At the r2SCAN meta-GGA level, ordered Zr1.5Ti1.5Au (Pmm2) shows a states at Fermi level with spin-orbit coupling of 0.88 per eV per atom. At the r2SCAN meta-GGA level, MnRuIr4 (Pmmm) shows a states at Fermi level with spin-orbit coupling of 0.86 per eV per atom and a cohesive energy with spin-orbit coupling of 5.96 eV/atom. At the r2SCAN meta-GGA level, BaRhSnGe2 (I4mm) shows a states at Fermi level with spin-orbit coupling of 0.34 per eV per atom. At the r2SCAN meta-GGA level, Ti6TaSn (Amm2) shows a states at Fermi level with spin-orbit coupling of 1.06 per eV per atom. According to r2SCAN meta-GGA, Ca3AuIn3Si2 (P-62m) has a states at Fermi level with spin-orbit coupling of 0.15 per eV per atom. According to r2SCAN meta-GGA, Ba4Ir (Fdd2) has a states at Fermi level with spin-orbit coupling of 0.59 per eV per atom. According to r2SCAN meta-GGA, Ta3Mo (Cmmm) has a states at Fermi level with spin-orbit coupling of 0.99 per eV per atom. At the r2SCAN meta-GGA level, BaCaAu2In (I-4m2) shows a states at Fermi level with spin-orbit coupling of 0.56 per eV per atom.